DFT results

LaMnOTe2 (#12) (at 300 K) was studied in DFT (r2SCAN), where its upper cut-off frequency enclosing 50% of the integrated spectral thermal conductivity κ(ω) equals 51 1/cm and its upper cut-off frequency enclosing 90% of the integrated spectral thermal conductivity κ(ω) equals 90 1/cm.
Ho2S3 (holmium sesquisulfide) (#11) was studied in DFT (r2SCAN), where its average Bader charge of Ho equals 1.98 e and its average Bader charge of S equals -1.32 e.
Within r2SCAN+rVV10, Ba3Ag2S4 (#12) is found to have a c_v at 298 K of 0.285 J/(g K).
MgHgSn2P4 (#82) was studied in HSE06+SOC, where its 900 K conductivity-to-relaxation-time ratio (undoped) equals 0.0014 ×10¹⁸ per Ω m s.
NaRhSe2 (#160) was studied in DFT-PBEsol, where its average volume per atom equals 20 Å³ per atom.
Zr2TiO3 (#189) was studied in r2SCAN+U, where its B_0 equals 212 GPa.
Within DFT (r2SCAN), CaLa14Mg (#123) is found to have an average volume per atom of 38 Å³ per atom.
Within PET-OMAD-S (machine-learned potential), La4Ga2Sn3Ge3 (C2) is found to have a lowest ω_opt(Γ) (< 0 if imaginary) of -56.66 1/cm.
RhPt4Cu7 (#164) was studied in OFR2, where its density of states N(E) averaged over approximately E_F ± 0.4 eV equals 0.567 states/eV per atom.
Within r2SCAN+SOC, holes in MgCdSi2As4 (#82) is found to have a largest ratio of power factor to scattering time at room temperature of 20 ×10¹⁰ W/(m K² s), a largest ratio of power factor to scattering time at 600 K of 47 ×10¹⁰ W/(m K² s) and a largest ratio of power factor to scattering time at 900 K of 64 ×10¹⁰ W/(m K² s).
Ba6PdPt2Ag (#146) was studied in DFT (r2SCAN), where its density of states at the Fermi level equals 0.65 per eV per atom.
Zr2AgAl (#123) was studied in DFT-PBEsol, where its density of states N(E) averaged over approximately E_F ± 0.2 eV equals 0.790 states/eV per atom, its ⟨v_F⟩ equals 3.658 10⁵ m/s, its modulus of rigidity (Hill average) equals 50.13 GPa, its polycrystalline Young's modulus (Hill) equals 131.2 GPa, its C11 equals 150.2 GPa and its C12 equals 88.64 GPa.
Within SCAN+rVV10, Al6PAs2Sb3 (P3m1) is found to have an electron band mass of 0.23 m_e.
H vacancy in Ca2Mg(PO4)2·2H2O (P-1) (site 2i at 0.08 0.17 0.68, in the growth that favours it most) was studied in r2SCAN with HSE06 band edges, where its formation energy at the VBM for charge state +1 equals 1.02 eV, its formation energy at the VBM for charge state 0 equals 1.92 eV and its formation energy at the VBM for charge state -1 equals 3.78 eV.
Within SevenNet-l3i5 (machine-learned potential), zinc-blende BeSe (F-43m) (+2.4% biaxial strain in the (111) plane) is found to have an E(ε) − E(0) of 10.36 meV atom⁻¹ and an average in-plane normal stress (+ tensile, − compressive) of 3.835 GPa.
Zr2InAl2 (P4/mbm) was studied in DFT (r2SCAN), where its zz component of the Zr electric-field-gradient tensor in its principal axis system equals -7.02 ×10²¹ V/m², its (V_xx − V_yy)/V_zz at the Zr site equals 0.95, its absolute value of the nuclear quadrupole coupling constant of zirconium equals 29.9 MHz, its position of the highest-frequency peak in the zirconium NQR spectrum equals 7.96 MHz, its zz component of the In electric-field-gradient tensor in its principal axis system equals 0.27 ×10²¹ V/m² and its (V_xx − V_yy)/V_zz at the In site equals 0.00.